Simulation summary

CsTmS2 (R-3m), T = 600 K / r2SCAN+rVV10 / 50% thermal conductivity accumulation frequency: 48 cm⁻¹ / 90% thermal conductivity accumulation frequency: 109 cm⁻¹
Ca(111)/Ti2AlC(0001) stack / r2SCAN+rVV10 / work of separation: 2.11 J/m² / shortest interatomic distance across the interface: 3.04 Å / V_CPD: -1.82 eV
B2NP (Pmn2_1) / GFN1-xTB (tight binding) / hole effective mass (harmonic mean over directions): 0.407 m0 / modulus of rigidity (Hill average): 187.8 GPa / VRH-averaged elastic modulus E: 442.8 GPa / Poisson's ratio from the Hill-averaged bulk and shear moduli: 0.179 / empirical-model Hv: 28.36 GPa
ordered inverse spinel dizinc titanate / r2SCAN+rVV10 / shear modulus: 65 GPa / E-modulus: 174 GPa